First-principles data

crystal; space group; system; theory; remark; result
monoclinic Cr7S8; C2/m, No. 12; -; r2SCAN; not the ground state; computed energy band gap 0.00 eV
Y8Ge3AsTe4; R-3m; -; r²SCAN+rVV10; -; density of states at the Fermi level with spin-orbit coupling 0.17 per eV per atom
triclinic V2MgO2F6; P1, No. 1; 600 K; r²SCAN+U; -; "lattice thermal conductivity κL 1.9 W/(m K); κL (isotopically pure) 1.9 W/(m K); κL at 100 nm grain size 1.8 W/(m K); lattice component of thermal diffusivity 0.68 mm²/s; constant-volume heat capacity 2.85 MJ/(m³ K); mode-heat-capacity-weighted average anharmonic linewidth as a percentage of frequency 6.6"
tetragonal Ir2TiCa; P4/mmm, No. 123; -; HSE06; -; computed energy band gap 0.00 eV